indium-gallium-zinc-oxygen glass (14.3 at.% In, 14.3 at.% Ga, 14.3 at.% Zn and 57.1 at.% O), Nb incorporated on the Ga site (Nb_Ga), averaged over sites
functional: DFT-HSE06
remark: this method missed its lab check; a learned potential made the glass; only 1 of 6 sites gave a value
vertical level position in the gap measured from EV, charge change +1 to +2: 1.87 eV
vertical charge transition level below the CBM, charge +1 to +2: 0.83 eV

amorphous SiO2, interstitial Zn, mean over sites
functional: DFT-HSE06
remark: this method missed its lab check; a learned potential made the glass; HSE06 spreads holes too much in silica
vertical level position in the gap measured from EV, charge change +2 to +1: 5.00 eV
vertical charge transition level below the CBM, charge +2 to +1: 2.49 eV
vertical level position in the gap measured from EV, charge change +1 to +2: 0.67 eV
vertical charge transition level below the CBM, charge +1 to +2: 6.83 eV
vertical level position in the gap measured from EV, charge change +1 to 0: 5.23 eV
vertical charge transition level below the CBM, charge +1 to 0: 2.26 eV

germanium-oxygen glass (33.3 at.% Ge and 66.7 at.% O), H incorporated on the O site (H_O), averaged over sites
functional: DFT-HSE06
remark: this method missed its lab check; a learned potential made the glass
vertical level position in the gap measured from EV, charge change 0 to +1: 1.29 eV
vertical charge transition level below the CBM, charge 0 to +1: 3.93 eV
vertical level position in the gap measured from EV, charge change -1 to 0: 2.59 eV
vertical charge transition level below the CBM, charge -1 to 0: 2.65 eV